Calculated properties

Q: What does r²SCAN give for K3NpO4(O2) (P2_1/c, #14)?
A: The C_V,m at 50 K is 58 J/(mol K), the C_V,m at 100 K is 120 J/(mol K), the C_V,m at 200 K is 181 J/(mol K), the C_V,m at 298 K is 208 J/(mol K), the C_V,m at 600 K is 236 J/(mol K) and the C_V,m at 1000 K is 244 J/(mol K).